## Sn2SiC (Cm, No. 8)
HSE06 results
volume of the conventional unit cell: 170.3 Å³
number of formula units Z: 2
volume per atom: 21.29 Å³

## Ti5Si3 (P63/mcm)
r2SCAN results
volume of the conventional unit cell: 245.3 Å³
number of atoms in the cell: 16

## WMoGeSi3 (Amm2)
PBE results
volume of the conventional unit cell: 168.8 Å³
number of formula units Z: 2

## Ge3Sn3Se2Te4 (C2/m, No. 12)
r2SCAN results
volume of the conventional unit cell (24 atoms): 684.7 Å³
volume per atom: 28.53 Å³

## TaNbW2Mo4 (P2/m, No. 10)
PET-OMat-S (machine-learned potential) results
volume of the conventional unit cell: 131.4 Å³
number of atoms in the cell: 8

## In (Im-3m)
PBEsol results
volume of the conventional unit cell: 50.89 Å³
number of atoms in the cell: 2
volume per atom: 25.45 Å³

## HfSi2N4 (Imma, No. 74)
GFN1-xTB (tight binding) results
volume of the conventional unit cell: 278.0 Å³
number of atoms in the cell: 28

## MgZr2Ge (P4/mmm, No. 123)
SG4 results
volume of the conventional unit cell: 76.73 Å³
number of formula units Z: 1

## V2RhPt (P4/mmm, No. 123)
GAM results
volume of the conventional unit cell (Z = 1): 56.09 Å³

## Rb4ZnHgCl8 (Pm, No. 6)
SevenNet-l3i5 (machine-learned potential) results
volume of the conventional unit cell: 494.8 Å³
number of formula units Z: 1

## WTiC2 (R-3m, No. 166)
r2SCAN results
volume of the conventional unit cell (hexagonal axes): 122.3 Å³
number of formula units Z: 3

## BiNi3O6 (Pc)
r²SCAN+U+rVV10 results
volume of the conventional unit cell (Z = 2): 204.0 Å³